{"formula": "SrMg6In6", "sg": "Immm, No. 71", "xc": "r2SCAN meta-GGA", "formation energy from the elements [eV/atom]": -0.2}